[DFT (PBEsol)] Fe4 Ge4 Sr1 Zr1 (C2/m), NSP calculation: density of states within about 0.2 eV of the Fermi level = 1.234 states/eV per atom